At the r2SCAN meta-GGA level, scandium molybdenum arsenide (Sc6MoAs2) [P-62m] shows an average Bader volume of Sc of 13.1 Å^3, an average Bader volume of Mo of 42.3 Å^3 and an average Bader volume of As of 32.5 Å^3. At the r²SCAN+rVV10 level, barium bismuth antimonide (Ba2Bi4Sb) [I4/mmm] shows a main component Vzz of the EFG tensor at Ba of 7.17 ×10²¹ V/m², a Ba quadrupolar asymmetry parameter ηQ of 0.75, a magnitude of CQ(Ba) of 40.9 MHz, a highest pure quadrupole resonance frequency of barium of 22.3 MHz, a main component Vzz of the EFG tensor at Bi of -73.4 ×10²¹ V/m² and a Bi quadrupolar asymmetry parameter ηQ of 0.84. According to HSE06 hybrid DFT, copper niobium molybdenum selenide (CuNbMo2Se6) [Cmc21] has a calculated Eg (direct) of 0.99 eV. At the MS0 level, Be4IrIn [F-43m] shows a formation energy of -0.27 eV/atom.